Simulation summary

rhombohedral Ga₅Al₃P₄As₄ in R3m, rhombohedral
functional: MACE-MPA-0 (machine-learned potential)
volume of the unit cell (hexagonal axes): 1063 Å³
number of atoms in the cell: 48

tetragonal Ni₅SiAs in P4/mmm, tetragonal
functional: optB86b-vdW
volume of the unit cell (7 atoms): 82.48 Å³

monoclinic LiLaSnTe₃ in P2₁/m, monoclinic
functional: r2SCAN+rVV10
volume of the unit cell (Z = 2): 380.2 Å³

hexagonal EuGe₂ (europium digermanide) in P6/mmm, hexagonal
functional: MACE-MPA-0 (machine-learned potential)
volume of the unit cell: 72.75 Å³
number of atoms in the cell: 3